{"formula": "skutterudite Rh2Ge3S3", "xc": "HSE06", "calculated VBM–CBM gap [eV]": 1.12}
{"formula": "tetragonal AgPdInF6", "sg": "P42nm", "xc": "r2SCAN", "Vzz(Ag) [×10²¹ V/m²]": 2.55, "EFG asymmetry (Ag)": 0.71, "Vzz(In) [×10²¹ V/m²]": 3.50, "EFG asymmetry (In)": 0.49, "In NQCC (absolute value) [MHz]": 65.3, "highest pure quadrupole resonance frequency of indium [MHz]": 10.7}
{"formula": "monoclinic ScHf4Ti", "sg": "C2", "xc": "r2SCAN", "reflectivity (450 nm) [%]": 55, "reflectivity (550 nm) [%]": 58, "reflectivity (633 nm) [%]": 53, "reflectivity (650 nm) [%]": 53}
{"formula": "tetragonal MgAl2Se4", "sg": "I-4", "xc": "PET-OMat-S (machine-learned potential)", "volume [Å³ per atom]": 26.2}
{"formula": "tetragonal Ba3ScPt4", "sg": "P4/mmm", "xc": "PBEsol", "mean density of states in a window of roughly ±0.2 eV centred on EF [states/eV per atom]": 0.296, "Hill-averaged shear modulus GH [GPa]": 24.47, "modulus of elasticity (Hill average) [GPa]": 65.71, "single-crystal elastic constant C11 [GPa]": 106.0, "single-crystal elastic constant C12 [GPa]": 46.81, "single-crystal elastic constant C13 [GPa]": 49.02}
{"formula": "monoclinic Ba2Au6MgTl5", "sg": "Pm", "xc": "PET-MAD-S 1.6 (machine-learned potential)", "compression modulus [GPa]": 45}
{"formula": "monoclinic SrLa3P4", "sg": "P2/c", "xc": "r2SCAN+rVV10", "N_4d(EF) of Sr in states/(eV·Sr atom)": 0.32, "N_5d(EF) of La in states/(eV·La atom)": 0.19, "N_4f(EF) of La in states/(eV·La atom)": 0.16, "N_3p(EF) of P in states/(eV·P atom)": 1.22}
{"formula": "monoclinic Sr2ZnBiP", "sg": "P21/m", "xc": "r2SCAN+rVV10 and r2SCAN", "Frohlich constant for electrons": 0.888, "electron-polaron binding energy Eb [meV]": 19, "e⁻ polaron eff. mass [m0]": 0.71, "hole Fröhlich coupling constant": 0.538, "hole polaron binding energy [meV]": 11, "polaron mass for holes [m0]": 0.14}
{"formula": "trigonal K3As2Br9", "sg": "P-3m1", "xc": "r2SCAN+rVV10 shifted to the HSE06 gap", "n⊥c (λ = 589 nm)": 2.51, "refractive index for 589 nm light polarised parallel to the c-axis": 2.56}
{"formula": "monoclinic Sc5Se6", "sg": "C2/m", "xc": "r2SCAN", "crystallographic density Dx [g/cc]": 4.82, "cohesive energy per atom [eV per atom]": 5.13, "N(EF) [per eV per atom]": 0.379}
{"formula": "rhombohedral KTl2SbCl6", "sg": "R3", "xc": "HSE06", "calculated VBM–CBM gap [eV]": 3.91}
{"formula": "BiCrO4", "sg": "P2/c", "xc": "r2SCAN+U+rVV10", "ħω_p [eV]": 0.61, "root-mean-square Fermi velocity [×10⁵ m/s]": 1.80, "interconnect figure of merit ρλ [×10⁻¹⁶ Ω m²]": 257, "minimum unscreened plasma frequency [eV]": 0.08, "maximum plasma energy ħω_p [eV]": 1.00, "ρλ product along the best axis [×10⁻¹⁶ Ω m²]": 103}